First-principles data

Within DFT-r2SCAN, Pt<sub>3</sub>Ga (Cmcm, #63) is found to have a ρ of 18.01 g/cm³, a formation energy with respect to competing phases of 88 meV/atom, a cohesive energy of the solid of 5.36 eV/atom and a N(E<sub>F</sub>) of 0.53 per eV per atom. Within DFT-PBE, LuYRh<sub>2</sub> (Fm-3m, #225) is found to have a ρ of 9.94 g/cm³, a formation energy with respect to competing phases of 5 meV/atom, a cohesive energy of the solid of 5.83 eV/atom and a N(E<sub>F</sub>) of 0.43 per eV per atom. Within r2SCAN+U, Cs<sub>5</sub>Co<sub>2</sub>O<sub>7</sub> (Fmmm, #69) is found to have a ρ of 4.15 g/cm³. Within DFT-r2SCAN, Hf2Rh3Sn3 (P63/mcm) is found to have a ρ of 10.98 g/cm³, a formation energy with respect to competing phases of 144 meV/atom, a cohesive energy of the solid of 5.45 eV/atom and a N(E<sub>F</sub>) of 0.55 per eV per atom. Li2Mo3Ir15 (R-3m) was studied in DFT-PBEsol, where its ρ equals 19.00 g/cm³ and its N(E<sub>F</sub>) equals 0.73 per eV per atom. Li3IrAl4 (R3m) was studied in DFT-r2SCAN, where its ρ equals 4.60 g/cm³, its cohesive energy of the solid equals 3.75 eV/atom and its N(E<sub>F</sub>) equals 0.256 per eV per atom. Within DFT-r2SCAN, BaMnPF (P4/nmm, #129) is found to have a ρ of 4.87 g/cm³, a formation energy with respect to competing phases of -18 meV/atom and a cohesive energy of the solid of 4.63 eV/atom. Within DFT-r2SCAN, MgNi3Co2O8 (R-3m) is found to have a ρ of 5.47 g/cm³, a cohesive energy of the solid of 4.88 eV/atom and a N(E<sub>F</sub>) of 0.193 per eV per atom.